First-principles data

Task: estimate the r2SCAN result for CuF7Ni (space group P-1, triclinic).
Answer: E_f -1.56 eV/atom

Task: estimate the r2SCAN+rVV10 result for marcasite-type nickel diantimonide (101) on cubic rubidium fluoride (100) (remark: this method failed a lab check: work of separation).
Answer: W_sep 0.21 J/m2